DFT results

Task: estimate the DFT-HSE06 result for KMg(SO₄)₂ (P1̄).
Answer: computed band gap 0.8 eV

Task: estimate the DFT-r2SCAN result for Hf₃Al₂ (P4₂/mnm).
Answer: computed band gap 0.0 eV

Task: estimate the DFT-HSE06 result for wurtz-kesterite CZSiS (-2% [100] uniaxial strain).
Answer: computed band gap 3.1 eV
In the lab, unstrained Cu2ZnSiS4 (orthorhombic, wurtzite-derived, Pmn21) shows a band gap of 2.94 eV.

Task: estimate the DFT-r2SCAN result for Y(TeO₃)Cl (Pnma).
Answer: computed band gap 4.4 eV

Q: What does HSEsol give for MgCd8Zn7Te12Se4 (P1)?
A: The computed band gap is 1.7 eV.

Task: estimate the DFT-HSE06 result for MgAs₂Se₄ (C2/m).
Answer: computed band gap 1.3 eV

Q: What does DFT-r2SCAN give for In₄HgSeTe₂ (P2/m)?
A: The computed band gap is 0.0 eV.

Task: estimate the PBE0@PBE result for Ta₂MoO₈ (Cmm2).
Answer: computed band gap 3.6 eV